cubic PbTiO3 [Pm-3m] / PBEsol / unit cell volume 60.21 Å³ / number of atoms in the cell 5